DFT results

compound & symmetry & theory & result \\
\hline
CdI2-type silicon disulfide & No. 164 & HSE06+D3 & unit-cell volume (Z = 1) 54.85 Å³ \\
Tl$_4$Sn intermetallic & No. 166 & r2SCAN+rVV10 & unit-cell volume (hexagonal axes, 15 atoms) 428.4 Å³; volume per atom 28.56 Å³ \\
HfPdAuGa intermetallic & No. 216 & LDA & unit-cell volume 259.2 Å³; number of atoms in the cell 16 \\
nickel aluminum arsenide (Ni$_5$AlAs) & No. 123 & optB86b-vdW & unit-cell volume 84.27 Å³; number of atoms in the cell 7 \\